Calculated properties

With r2SCAN+rVV10, we obtain for ZrSeS [No. 11] (for T = 600 K) a κL along a of 4.9 W m⁻¹ K⁻¹, a lattice thermal conductivity along [010] of 5.3 W m⁻¹ K⁻¹ and a lattice thermal conductivity along [001] of 1.1 W m⁻¹ K⁻¹. Calculations on SrMg2Al2 [I4/mmm] with PET-MAD-S 1.6 (machine-learned potential) yield a single-crystal elastic constant C11 of 56.28 GPa, a single-crystal elastic constant C12 of 9.60 GPa, a single-crystal elastic constant C13 of 33.14 GPa, a single-crystal elastic constant C33 of 60.05 GPa and a single-crystal elastic constant C44 of -249.8 GPa. Calculations on Cu3Au-type Pt3Ti with r2SCAN yield a plasma frequency ωp of 2.41 eV, a Fermi-surface rms average of vF of 3.70 ×10⁵ m/s and a ρ0λ product of 37.0 ×10⁻¹⁶ Ω m². With HSE06, we obtain for vanadium tantalum niobium oxide (V2TaNbO8) [No. 35] a maximum local spin moment of 1.857 Bohr magnetons. With r2SCAN with HSE06 band edges, we obtain for a vanadium-on-magnesium substitution in Ga2MgSiN4 [No. 121] (in the growth regime where the defect forms most readily) a formation energy for EF in the middle of the band gap of 0.77 eV. With r2SCAN+rVV10, we obtain for Cs3PaS8 [I-42m] an EFG tensor eigenvalue Vzz for Pa of -27.8 ×10²¹ V/m² and an electric field gradient asymmetry η at the protactinium nucleus of 0.00. Calculations on Ca3Ag2Zn9 intermetallic [No. 71] with r2SCAN yield an elastic constant C11 of 121 GPa, an elastic constant C12 of 49.3 GPa, an elastic constant C13 of 36.6 GPa, an elastic constant C22 of 90.8 GPa, an elastic constant C23 of 45.1 GPa and an elastic constant C33 of 113 GPa. With r2SCAN, we obtain for Y2Ge5 [Pmmn] an interband ε2 at 3 eV of 11 and an interband ε2 at 5 eV of 9.6. Calculations on p-type carriers in strontium lanthanum selenide (SrLa2Se4) [No. 122] with r2SCAN+SOC yield a S at carrier concentration 1e+18 cm⁻³ and T = 600 K of 647 μV K⁻¹, a S at carrier concentration 1e+19 cm⁻³ and T = 600 K of 450 μV K⁻¹, a S at carrier concentration 1e+20 cm⁻³ and T = 600 K of 265 μV K⁻¹ and a S at carrier concentration 1e+21 cm⁻³ and T = 600 K of 119 μV K⁻¹. Calculations on α-tetraarsenic tetrasulfide with r2SCAN+rVV10 yield a calculated density of 3.55 g/cm^3, an energy above the convex hull of competing phases of 24 meV per atom and a cohesive energy of the solid of 3.21 eV atom⁻¹. Experimentally, it has a density of 3.477 g/cm³ (realgar). Calculations on Rb3HCl2 [No. 164] with r2SCAN+rVV10 yield an avg. Bader charge (Rb) of 0.83 e, an avg. Bader charge (H) of -0.78 e and an avg. Bader charge (Cl) of -0.85 e. With r2SCAN, we obtain for Ta2BAs [No. 194] a mean atomic volume of 14.7 A^3/atom. With r2SCAN+U, we obtain for InCoTeO6 [No. 149] (for T = 600 K) a κL along a of 9.7 W m⁻¹ K⁻¹, a lattice thermal conductivity along [010] of 9.7 W m⁻¹ K⁻¹ and a lattice thermal conductivity along [001] of 7.8 W m⁻¹ K⁻¹. With r2SCAN, we obtain for double perovskite barium nickel tungstate a largest local moment of 1.68 Bohr magnetons, a net magnetization of 0.00 T and a FM stabilisation energy against the most favourable competing order of -21 meV per magnetic atom. In experiments on it, the ordered moment is 2.3 μB (perovskite, for Ni, neutron diffraction). With r2SCAN+rVV10 with HSE06 band edges, we obtain for an aluminum-on-indium antisite defect in indium aluminum arsenide (In7AlAs8) [No. 216] (Wyckoff 4a (0, 0, 0), at the chemical potential limit that most favors the defect) a formation energy in the 0 charge state with the Fermi level at the valence band maximum of -0.04 eV. With r2SCAN+U, we obtain for iron vanadium molybdenum oxide (FeVMoO7) [No. 2] (for T = 300 K) a phonon frequency at which cumulative κ_lat reaches 90% of the total of 333 1/cm.